First-principles data

According to r²SCAN+rVV10, Hf$_{2}$Ru$_{3}$As$_{2}$ (hafnium ruthenium arsenide) in R3m has an E$_{form}$ of -0.64 eV per atom.
According to r²SCAN+U+rVV10, Cs$_{3}$W$_{2}$Cl$_{9}$ (cesium tungsten chloride) in R3m has an E$_{form}$ of -1.69 eV per atom. Measurements on Cs3W2Cl9 (phase not stated) find a formation enthalpy of -2507 kJ/mol (298 K, combustion and solution calorimetry).
According to PBE, Ta2C in Pnnm has an E$_{form}$ of -0.58 eV per atom. In the lab, Ta2C (hexagonal) shows a formation enthalpy of -202.9 kJ/mol (298 K).
At the optB86b-vdW level, K$_{2}$PdSe$_{2}$ (potassium palladium selenide) in Immm shows an E$_{form}$ of -0.94 eV per atom.
According to PBE, VRhP in Pnma has an E$_{form}$ of -0.80 eV per atom.
According to r²SCAN+rVV10, KSnAs (potassium tin arsenide) in Pnma has an E$_{form}$ of -0.43 eV per atom.
According to HSE06, ZnInGaO$_{4}$ (zinc indium gallium oxide) in P2/m has an E$_{form}$ of -1.74 eV per atom.
According to AM05, VNbCB in P3m1 has an E$_{form}$ of -0.56 eV per atom.
According to PET-OMat-S (machine-learned potential), In2ScN3 in P-3m1 has an E$_{form}$ of -0.46 eV per atom.
According to PBE, Ca2CdAs2 in Cmc21 has an E$_{form}$ of -0.94 eV per atom.
At the PBE level, CaTa$_{2}$O$_{6}$ (calcium tantalum oxide) in C2/m (spin polarization neglected) shows an E$_{form}$ of -2.99 eV per atom.
According to PBE, NiCuSb$_{2}$ (nickel copper antimonide) in P$\bar{3}$m1 has an E$_{form}$ of -0.14 eV per atom.
At the r²SCAN level, Ir$_{4}$InSb$_{12}$ (iridium indium antimonide) in Im$\bar{3}$ shows an E$_{form}$ of -0.34 eV per atom.
At the r²SCAN+rVV10 level, pharmacolite (CaHAsO$_{4}$·2H$_{2}$O) shows an E$_{form}$ of -1.60 eV per atom.
According to r²SCAN+rVV10, Cs$_{2}$TlGaCl$_{6}$ (cesium thallium gallium chloride) in Fm$\bar{3}$m has an E$_{form}$ of -1.79 eV per atom.
According to r²SCAN+rVV10, NdAuAs2 in Cmme, No. 67 has an E$_{form}$ of -0.87 eV per atom.
According to r²SCAN, PrNiGe$_{2}$ (praseodymium nickel germanide) in Cmcm has an E$_{form}$ of -0.78 eV per atom.
At the r²SCAN level, Hf$_{2}$TaN$_{2}$ (hafnium tantalum nitride) in R3m shows an E$_{form}$ of -1.46 eV per atom.
At the r²SCAN+D4 level, rhombohedral Bi2Te3 in R-3m shows an E$_{form}$ of -0.27 eV per atom. As measured, it has a formation enthalpy of -77.4 kJ/mol (298 K).
At the r²SCAN+rVV10 level, K$_{2}$Ti$_{2}$Sn$_{2}$O$_{7}$ (potassium titanium tin oxide) in P$\bar{3}$m1 shows an E$_{form}$ of -2.50 eV per atom.
At the r²SCAN+rVV10 level, LiSr$_{2}$Cu$_{3}$Se$_{4}$ (lithium strontium copper selenide) in Pm shows an E$_{form}$ of -1.18 eV per atom.
According to PBE, TlO$_{4}$Cl in F$\bar{4}$3m has an E$_{form}$ of -0.21 eV per atom. Experimentally, TlO4Cl (orthorhombic, Pnma) has a formation enthalpy of -138 kJ/mol, or -0.238 eV/atom (298 K).
According to r²SCAN, TiTaC$_{2}$ (titanium tantalum carbide) in P4/mmm has an E$_{form}$ of -0.96 eV per atom.
At the HSE06 level, NaLiAlSb (sodium lithium aluminum antimonide) in F$\bar{4}$3m shows an E$_{form}$ of -0.14 eV per atom.
According to r²SCAN, Gd3CuSiS7 in P63 has an E$_{form}$ of -1.76 eV per atom.
According to r²SCAN, Ba$_{2}$LuIrO$_{6}$ (barium lutetium iridium oxide) in Fm$\bar{3}$m has an E$_{form}$ of -2.63 eV per atom.
At the optB88-vdW level, TiMoN (titanium molybdenum nitride) in I4$_{1}$md (remark: doubtful: it includes the strain energy of another functional's geometry) shows an E$_{form}$ of -1.07 eV per atom.
At the r²SCAN level, intermetallic OsHg$_{3}$ in Pm$\bar{3}$m shows an E$_{form}$ of 0.77 eV per atom.
According to PET-OMAD-S (machine-learned potential), AlB2P2As in I-4m2 has an E$_{form}$ of -0.18 eV per atom.
According to r²SCAN, intermetallic Li$_{2}$MnTl in Fm$\bar{3}$m has an E$_{form}$ of -0.09 eV per atom.
According to PBE, PbBiO2Br in Cmcm has an E$_{form}$ of -1.20 eV per atom.
At the r²SCAN level, RbLuF$_{4}$ (rubidium lutetium fluoride) in R$\bar{3}$m shows an E$_{form}$ of -3.91 eV per atom.